Calculated properties

When Pb3InS3Br [P3m1] is calculated with r²SCAN, the net magnetic moment is 0.00 μB per formula unit.
We ran SCAN on Th2FeReB8 [No. 38] (remark: another spin order may be lower) and found that its net magnetic moment is 2.51 μB per formula unit.
We ran r²SCAN on thallium tungstate [No. 5] and found that its net magnetic moment is 0.00 μB per formula unit.
We ran r²SCAN on Rb2LiInF6 [C2/c] and found that its net magnetic moment is 0.00 μB per formula unit.
We ran r2SCAN+rVV10 on NaNbTe2 [No. 187] and found that its net magnetic moment is 0.00 μB per formula unit.
When La5Ir2B6 [No. 166] is calculated with r²SCAN (remark: the magnetic order is undecided), the net magnetic moment is 0.47 μB per formula unit.
We ran LDA on Ti2MnB6 [No. 166] (remark: another spin order may be lower) and found that its net magnetic moment is 2.20 μB per formula unit.
We ran r²SCAN on NbAl [No. 65] and found that its net magnetic moment is 0.00 μB per formula unit.
We ran r²SCAN on Y3Ge3Si2 [No. 189] and found that its net magnetic moment is 0.00 μB per formula unit.
We ran PW91 on CoCu3Al5 [P2/m] and found that its net magnetic moment is 0.49 μB per formula unit.
We ran r2SCAN+U+rVV10 on Al2TiI4Br4 [No. 12] and found that its net magnetic moment is 0.00 μB per formula unit.
We ran r²SCAN on NiAs-type titanium arsenide and found that its net magnetic moment is 0.00 μB per formula unit.
We ran HSE06 on Fe8Co4SiGe3 [No. 215] (remark: another spin order may be lower) and found that its net magnetic moment is 29.15 μB per formula unit.
We ran r²SCAN on AgBiCl4 [No. 15] and found that its net magnetic moment is 0.00 μB per formula unit.
We ran r2SCAN+D4 on BiPo3Te2 [No. 164] and found that its net magnetic moment is 0.00 μB per formula unit.
When eta-Ta2N3 [Pnma] is calculated with PBE, the net magnetic moment is 0.00 μB per formula unit.
When La3P2S [No. 139] is calculated with r²SCAN, the net magnetic moment is 0.00 μB per formula unit.
When BaMg(CO3)2 [R3m] is calculated with r²SCAN, the net magnetic moment is 0.00 μB per formula unit.
When KGaTe2 [Fdd2] is calculated with r²SCAN, the net magnetic moment is 0.00 μB per formula unit.
We ran r2SCAN+rVV10 on NaLiCl2 [No. 166] and found that its net magnetic moment is 0.00 μB per formula unit.
When Ca2PtSiI [No. 160] is calculated with r²SCAN, the net magnetic moment is 0.00 μB per formula unit.
When CaMn6O8 [No. 225] is calculated with r²SCAN (remark: another spin order may be lower), the net magnetic moment is 26.00 μB per formula unit.
When Sr7Pb3N2 [Cmmm] is calculated with r²SCAN, the net magnetic moment is 0.00 μB per formula unit.
When Y3NTe3 [No. 14] is calculated with r2SCAN+rVV10, the net magnetic moment is 0.00 μB per formula unit.
When K3NpSe4 [P2/c] is calculated with r2SCAN+rVV10, the net magnetic moment is 0.00 μB per formula unit.
When CrNi3P4 [No. 6] is calculated with r²SCAN, the net magnetic moment is 0.00 μB per formula unit.
When Ba2NdSbO6 [No. 148] is calculated with PBE (remark: other calculations of this phase find no net moment), the net magnetic moment is 3.0 μB per formula unit.
We ran r2SCAN+rVV10 on Hf2Zr4SiBr12 [No. 2] and found that its net magnetic moment is 0.00 μB per formula unit.
We ran r²SCAN on EuPtSb [No. 62] and found that its net magnetic moment is 0.00 μB per formula unit.
We ran r²SCAN on KNaVMoO6 [No. 129] (remark: the magnetic order is undecided) and found that its net magnetic moment is 0.00 μB per formula unit.
When Lu2Pd2Pb [No. 127] is calculated with r²SCAN, the net magnetic moment is 0.00 μB per formula unit.
We ran r²SCAN on RuPt15B16 [No. 8] and found that its net magnetic moment is 0.00 μB per formula unit.